Within optB88-vdW, alpha-KYbW2O8 is found to have a total spin moment of 1.00 μB/formula unit.